compound; symmetry; functional; volume of the unit cell (hexagonal axes, Z = 3) [Å³]
Nd2Fe9Al8; R-3m; r2SCAN; 855.0